Computed values

r2SCAN predicts that TaP (space group I4_1md, no. 109) (-2.4% uniaxial strain along [110]) has a lowest zone-centre optic mode frequency (negative when imaginary) of 141.9 1/cm. r2SCAN predicts that Zr6ZnC4 (space group Cmcm, no. 63) has a lightness in the CIE L*a*b* color space of 71, an a* value of 0.00, a CIE 1976 b* coordinate of -1 and a C*_ab of 1. r2SCAN gives Sn 3d core electrons in LN-type ZnSnO3 (reference: white tin, in space group 141) an E_B referred to the valence-band maximum (VBM) of 484.52 eV, a BE shift of -0.38 eV, an initial-state contribution to the core-level shift of -2.12 eV and a screening correction to the initial-state core-level shift of 1.74 eV. r2SCAN gives Sc2InIrO8 (space group Cmmm, no. 65) a centroid of the phonon DOS of 359 1/cm, a Debye temperature from the first moment of the phonon density of states of 688 K, a max. phononic bandgap width of 0 1/cm, a ZPVE of 66.7 meV per atom and a specific isochoric heat capacity c_v at T = 298 K of 0.436 J/(g K). r2SCAN predicts that NbSi (space group Cmcm, no. 63) has a niobium 4d density of states at the Fermi energy per eV per niobium atom of 0.84 and a silicon 3p density of states at the Fermi energy per eV per silicon atom of 0.11. r2SCAN shifted to the HSE06 gap gives Cs3Ir2H9 (space group P6_3/mmc, no. 194) an ordinary refractive index at 589 nm of 1.80 and a refractive index n in the crystallographic c direction at λ = 589 nm of 1.96. r2SCAN gives Ca2Au9Bi (space group R-3m, no. 166) a N(E_F) with SOC of 0.27 per eV per atom. r2SCAN predicts that MgNi7B3 (space group I4_1/amd, no. 141) has a ρ × λ (worst axis) of 23.0 ×10⁻¹⁶ Ω m². PET-MAD-S 1.6 (machine-learned potential) predicts that In2GeTe (space group I-42d, no. 122) (remark: without LO-TO splitting) has a highest optical phonon frequency at Γ of 242 1/cm. r2SCAN gives Mg6RhCu2 (space group P-3m1, no. 164) an interband contribution to ε_2 at 0.5 eV of 79, an interband contribution to ε_2 at 0.75 eV of 42, an interband contribution to ε_2 at 1 eV of 22, an interband contribution to ε_2 at 1.25 eV of 19, an interband contribution to ε_2 at 1.5 eV of 19 and an interband contribution to ε_2 at 2 eV of 19. r2SCAN gives ScNi4Sn (space group F-43m, no. 216) an intrinsic resistivity at 300 K of 53.0 μΩ cm. r2SCAN gives NaUPd6 (space group P4/mmm, no. 123) a ΔH_f of -0.41 eV per atom. r2SCAN with HSE06 band edges predicts that the O_i defect in kieserite (MgSO4·H2O) has an E(+2/+1) - E_VBM of 0.73 eV, an E_CBM - E(+2/+1) of 6.95 eV, an E(+1/0) - E_VBM of 1.22 eV, an E_CBM - E(+1/0) of 6.45 eV, an E(0/−1) - E_VBM of 3.69 eV and an E_CBM - E(0/−1) of 3.98 eV. r2SCAN with HSE06 band edges gives F on Se's site in AgAl3As2Se2 (space group P-4m2) (in the growth that favours it most) a formation energy E_f of the defect with charge +1 for a Fermi level at the top of the valence band of 1.10 eV and a formation energy E_f of the defect with charge -1 for a Fermi level at the top of the valence band of 2.92 eV. r2SCAN-L gives Sn2HfGeN4 (space group Cm, no. 8) a computed band gap E_g of 1.43 eV. r2SCAN+rVV10 gives Sr2GaSiP (space group P21/m) an rms atomic displacement of strontium per Cartesian direction at 0 K of 0.046 Å, an rms atomic displacement of gallium per Cartesian direction at 0 K of 0.046 Å, an rms atomic displacement of silicon per Cartesian direction at 0 K of 0.058 Å and an rms atomic displacement of phosphorus per Cartesian direction at 0 K of 0.053 Å. PBEsol gives NbNiC (space group P4/nmm, no. 129) a V/N of 11.2 Å3/atom. r2SCAN gives Sc2InN (space group Cmcm, no. 63) a reflectivity (450 nm) of 44 %, a reflectivity (550 nm) of 43 %, a reflectivity (633 nm) of 45 % and a reflectivity (650 nm) of 46 %. LDA gives VMnSe2 (space group P-4m2, no. 115) a DOS within ~0.4 eV of E_F of 0.550 states/eV per atom and a largest atomic spin magnetic moment of 1.718 μ_B. r2SCAN gives Cd2P6O17 (space group P21/c) a convex hull distance ΔE_hull of 2 meV per atom, an E_coh of 4.99 eV per atom and a crystal density of 3.19 g/cm³. r2SCAN predicts that Na2Al2As3 (space group P21/c) has a convex hull distance ΔE_hull of 0.0 meV per atom, an E_coh of 3.20 eV per atom and a crystal density of 3.39 g/cm³. r2SCAN + spin-orbit coupling gives holes in CuBe2 (space group Fd-3m) (remark: The undoped crystal's own electrons and holes change the coefficient by 10 μV/K or more up to 10²¹ per cm³ at 300 K, up to 10²¹ at 600 K and up to 10²¹ at 900 K, and the second set's often at heavier doping and lower temperature too. Those values, of which some even have their sign reversed, hang on the overlap, and on giving electrons and holes the same relaxation time. r2SCAN can close a real gap) a Seebeck coefficient at room temperature and a carrier concentration of 1e+18 cm⁻³ of 0 uV/K, a Seebeck coefficient at room temperature and a carrier concentration of 1e+19 cm⁻³ of 0 uV/K, a Seebeck coefficient at room temperature and a carrier concentration of 1e+20 cm⁻³ of 0 uV/K and a Seebeck coefficient at room temperature and a carrier concentration of 1e+21 cm⁻³ of 0 uV/K. r2SCAN predicts that Y4GeS3 (space group I4/mmm) has a V/N of 22.3 Å3/atom. r2SCAN gives Ag2CuAlSe4 (space group I-4, no. 82) (+1.2% uniaxial strain along [001]) a DOS within ~0.2 eV of E_F of 0.762 states/eV per atom, a ΔE vs. the undeformed cell of 0.178 meV per atom and a uniaxial stress σ (positive in tension) of 0.265 GPa. r2SCAN+rVV10 gives cubic GdSb(100) on a monoclinic AlNbO4(001) substrate (remark: this method failed a lab check: work of separation) an interfacial work of separation of 0.52 J/m2. r2SCAN gives Cu3SnSe3S (space group Cm, no. 8) an interband contribution to ε_2 at 3 eV of 4.1 and an interband contribution to ε_2 at 5 eV of 8.3. PBEsol gives the (010) surface of CaHOAt (space group C2/m) (6.2 Å film) a surface ionization potential (IP) of 5.53 eV. r2SCAN+rVV10 predicts that Ag2TiTe3 (space group C2/m, no. 12) has a 4d orbital population per Ag atom (occupied states) of 9.8, a barycentre of the filled part of the Ag 4d band referenced to the valence band edge E_v of -4.80 eV, a 3d orbital population per Ti atom (occupied states) of 2.8, a barycentre of the filled part of the Ti 3d band referenced to the valence band edge E_v of -2.21 eV, a 5s orbital population per Te atom (occupied states) of 1.8 and a barycentre of the filled part of the Te 5s band referenced to the valence band edge E_v of -11.52 eV. r2SCAN gives AgZnGa6 (space group C2/m) a computed band gap E_g of 0.00 eV. r2SCAN+rVV10 predicts that γ-glycine (C2H5O2N) has a Pugh's ratio B/G of 2.14, a longitudinal elastic wave velocity (v_l) of 5.59 km/s, a shear-wave speed c_s of 3.00 km/s, an average sound velocity of 3.35 km/s, a Debye temperature (Θ_D) of 510 K and a κ_L,min of 1.7 W/(m·K). r2SCAN+rVV10 with HSE06 band edges gives the Cr_Mg defect in AgMg2AlSe4 (space group I-42m, no. 121) an E(+2/+1) - E_VBM of 0.03 eV, an E_CBM - E(+2/+1) of 2.88 eV, an E(+1/0) - E_VBM of 0.90 eV, an E_CBM - E(+1/0) of 2.01 eV, an E(0/−1) - E_VBM of 2.35 eV and an E_CBM - E(0/−1) of 0.55 eV. PET-OMAD-S (machine-learned potential) gives InGa4Sb3As2 (space group R3m, no. 160) an incompressibility of 51 GPa.